Computed values

AuInSn (F-43m); PET-OMAD-S (machine-learned potential); frequency of the lowest Γ-point optical mode (negative values denote imaginary frequencies) 111.0 cm-1
PtIr₆Co (#12); r2SCAN; Co-projected spin moment magnitude from a calculation with spin-orbit coupling 1.99 μB; total spin mag. moment incl. SO coupling 2.34 μB per formula unit
Cs2HgBrCl3 (Immm); r2SCAN+rVV10; V/N 35.5 Å3/atom
NiCr₃P₂ (#26); r2SCAN; ΔEf -0.47 eV per atom
Sn₄Zr₃Sb₂ (#5); r2SCAN; unscreened Drude plasma energy 3.69 eV; minimum principal-axis bare plasma energy ħω_p,min 3.58 eV; lowest volume plasmon energy Ep 16.03 eV; solar-weighted absorptance of an optically thick sample 40 %; visible light transmittance of a 10 nm film 14 %; width of the hyperbolic frequency range 0.00 eV
Ni₅LaSi₂ (#71); r2SCAN; lightness in the CIE L*a*b* color space 79; CIE a* 3; CIELAB b* (+ yellow, − blue) 7; C*ab 8
Nb₃CS₃ (#11); r2SCAN; electric field gradient (EFG) Vzz at carbon nuclei 0.41 ×10²¹ V/m²; EFG asymmetry parameter η at the C site 0.60
Zn₄Ir₂Sr₃ (#12); r2SCAN (remark: metallic, and in good metals electrons carry most of the heat); Pugh's ratio B/G 2.71; longitudinal wave speed cL 3.25 km s⁻¹; speed of sound (transverse waves) 1.61 km s⁻¹; Debye sound velocity vD 1.81 km s⁻¹; Debye temperature θD 189 K; minimum lattice thermal conductivity κ_min 0.44 W/m·K
CrRhPt (C2/m); r2SCAN (remark: metallic, and in good metals electrons carry most of the heat); Pugh's ratio B/G 1.71; longitudinal wave speed cL 5.32 km s⁻¹; speed of sound (transverse waves) 3.05 km s⁻¹; Debye sound velocity vD 3.39 km s⁻¹; Debye temperature θD 419 K; minimum lattice thermal conductivity κ_min 1.1 W/m·K
RhNiTiHf (#216); r2SCAN; average atomic basin volume of hafnium from Bader analysis 13.3 Å^3; average atomic basin volume of titanium from Bader analysis 10.3 Å^3; average atomic basin volume of nickel from Bader analysis 16.3 Å^3; average atomic basin volume of rhodium from Bader analysis 21.8 Å^3
Bi₄La₂O₉ (#165); r2SCAN; 6p orbital population per Bi atom (occupied states) 1.4; normalized first moment of the occupied Bi 6p projected density of states about the VBM -4.08 eV; 2p orbital population per O atom (occupied states) 4.9; normalized first moment of the occupied O 2p projected density of states about the VBM -2.81 eV
Ga₃PdBa (#63); r2SCAN; worst-axis ρ0λ 27.5 ×10⁻¹⁶ Ω m²
SnGe(PO4)2 (C2/m); r2SCAN; V/N 12.2 Å3/atom
AuAgPd₂Sc₂ (#38); HSE06; V/N 17.7 Å3/atom
Sn₃Sr (#139); r2SCAN; shear modulus G 24 GPa; elastic modulus (E) 61 GPa
Ba2Pd3PtSn4 (P-4m2); r2SCAN; Bader partial charge averaged over Ba sites 1.30 e; Bader partial charge averaged over Pd sites -0.82 e; Bader partial charge averaged over Pt sites -1.10 e; Bader partial charge averaged over Sn sites 0.24 e